## O4 Sr2 V1 (P21/c, monoclinic)
HSE06 results
sizes of the largest moments within atomic spheres (V): 0.69 μB